Calculations on hexagonal lanthanum aluminum antimonide (La<sub>6</sub>AlSb<sub>2</sub>) (space group P-62m) with r²SCAN+rVV10 yield a states at Fermi level with spin-orbit coupling of 0.47 per eV per atom.
Calculations on Ba2RhAuAs2 (space group P-6m2) with r²SCAN+rVV10 yield a states at Fermi level with spin-orbit coupling of 0.48 per eV per atom.
With r2SCAN, we obtain for monoclinic Hf-Rh-In compound Hf<sub>4</sub>Rh<sub>2</sub>In<sub>5</sub> (space group P2/m) a states at Fermi level with spin-orbit coupling of 0.38 per eV per atom.
With r²SCAN+rVV10, we obtain for orthorhombic cesium gallium telluride (Cs<sub>3</sub>GaTe<sub>4</sub>) (space group Imm2) a states at Fermi level with spin-orbit coupling of 0.42 per eV per atom.